Calculated properties

Calculations on Ca3Bi2 [P-3m1] with r2SCAN+rVV10 yield a shear modulus of 13.0 GPa, a Young's modulus of 34.0 GPa, a Poisson ratio of 0.31, a density of 5.11 g/cm³, a hydrostatic bulk modulus of 24.5 GPa and a universal anisotropy index of 4.9.

Calculations on a two-dimensional (2D) nanosheet of Sb2SSeTe [No. 12] (1 layer) with MACE-MPA-0+D3(BJ) (machine-learned potential) yield a cleavage energy of 0.4 J/m2.

With r2SCAN shifted to the HSE06 gap, we obtain for SrTaO2N [No. 26] a refractive index at long wavelengths of 2.36, an electronic permittivity of 5.55, a refractive index at 589 nm of 2.50, a birefringence at long wavelengths of 0.318, a birefringence at 589 nm of 0.474 and an onset of direct absorption at 1 per μm of 2.71 eV.

Calculations on FeRuP4 [No. 10] (at 300 K) with r²SCAN yield a lattice thermal conductivity (a) of 42 W/(m K), a lattice thermal conductivity (b) of 48 W/(m K) and a lattice thermal conductivity (c) of 41 W/(m K).